With MACE-MPA-0 (machine-learned potential), we obtain for Sn2Sb2Te3S2 [Cm, monoclinic] a unit cell volume of 582.2 Å³ and a number of formula units Z of 2.

With r2SCAN+rVV10, we obtain for matlockite-type PbFBr a volume of the conventional unit cell (6 atoms) of 131.4 Å³.

With SevenNet-0 (machine-learned potential), we obtain for MoHgF6 [R-3m, rhombohedral] a cell volume (hexagonal axes) of 544.6 Å³ and a number of atoms in the cell of 24.

With DFT-PBEsol, we obtain for MoSiC2 [R3m, rhombohedral] a cell volume (hexagonal axes) of 137.6 Å³ and a number of formula units Z of 3.

Calculations on VIrBi2Te6 [P3, trigonal] with r2SCAN+rVV10 yield a cell volume V (Z = 8) of 2398 Å³.

With DFT-PBEsol, we obtain for AlAgTeSe [Pm, monoclinic] a cell volume of 216.9 Å³, a number of atoms in the cell of 8 and a volume per atom of 27.11 Å³.

Calculations on Li2Ga2AlSn [Cm] with DFT-PBEsol yield a unit-cell volume (Z = 4) of 461.6 Å³.

Calculations on Sc12CsTe15 [P-62m, hexagonal] with r2SCAN+rVV10 yield a unit cell volume of 871.1 Å³ and a number of formula units Z of 1.